Task: estimate the r2SCAN+rVV10 result for GaIn3N2Sb2 [Pm, no. 6].
Answer: unit cell volume 167.5 Å³ and number of formula units Z 1

Task: estimate the DFT (PBEsol) result for SrMgIrO6 [P312, no. 149].
Answer: cell volume (9 atoms) 123.5 Å³

Q: What does DFT (LDA) give for ZrPtPd2 [P4/mmm]?
A: The volume of the unit cell (Z = 1) is 61.36 Å³.

Q: What does DFT (PBEsol) give for GeZr2TiO8 [C2/m]?
A: The unit cell volume (Z = 2) is 271.5 Å³.